## orthorhombic LaRuAl4 in Pmma
r²SCAN results
Ru quadrupolar coupling magnitude: 32.2 MHz
highest ν_NQR(Ru): 9.18 MHz

## TiAl3 in I4/mmm, In substituting for Al (site 3 of 5), 8.33% In
r²SCAN results
electronic density of states near the Fermi level (within about 0.4 eV): 0.365 states/eV per atom

## orthorhombic SrPdGa2Si in Imm2
r²SCAN results
main component V_zz of the EFG tensor at Sr: 0.84 ×10²¹ V/m²
Sr-site field-gradient asymmetry parameter: 0.58
Sr quadrupolar coupling magnitude: 6.19 MHz
highest ν_NQR(Sr): 1.00 MHz
main component V_zz of the EFG tensor at Pd: 3.31 ×10²¹ V/m²
Pd-site field-gradient asymmetry parameter: 0.20

## hexagonal LaAgIn in P-62m
r²SCAN results
average QTAIM charge of La: 1.40 e
average QTAIM charge of Ag: -1.01 e
average QTAIM charge of In: -0.39 e